First-principles data

PtCo3 (Pmmn, orthorhombic) by r2SCAN meta-GGA => magnetic moment 6.03 μB per formula unit
V2Hf3 (P3m1, trigonal) by DFT (PBEsol) (remark: doubtful; another spin order may be lower) => magnetic moment 1.28 μB per formula unit
lithium hydroxide (P4/nmm, tetragonal) by r2SCAN+rVV10 => magnetic moment 0.00 μB per formula unit
FePt6Ni (P4/mmm) by DFT (PBEsol) => magnetic moment 1.42 μB per formula unit
Cr7Mn (I4/mmm, tetragonal) by DFT (PBEsol) (remark: doubtful) => magnetic moment 0.02 μB per formula unit
Cu3K2O4 (C2/m, monoclinic) by r2SCAN meta-GGA (remark: the magnetic order is undecided) => magnetic moment 0.69 μB per formula unit
NiPtFe2 (Pmmm, orthorhombic) by DFT (PBEsol) => magnetic moment 6.34 μB per formula unit
Zr3Si (P42/n) by DFT (PBEsol) => magnetic moment 0.00 μB per formula unit
Al11Y6GeN18 (P1, triclinic) by r2SCANh => magnetic moment 0.00 μB per formula unit
AgNi3 (Pmm2, orthorhombic) by WC (remark: another spin order may be lower) => magnetic moment 1.65 μB per formula unit
SnMgTlCsO4 (R3, rhombohedral) by r2SCAN meta-GGA => magnetic moment 0.00 μB per formula unit
NbRuCoGa (F-43m) by r2SCAN meta-GGA (remark: other calculations of this phase find no net moment) => magnetic moment 1.00 μB per formula unit